DFT results

When LiTlCd2Te4 [Pmn21] is calculated with r2SCAN+rVV10, the density is 5.75 g/cm³, the energy relative to competing phases is 36 meV atom⁻¹ and the atomization energy per atom is 2.59 eV/atom.